compound; space group; theory; density of states at the Fermi energy [per eV per atom]
Zr3NiIr2ZnIn2; Amm2; r²SCAN; 0.63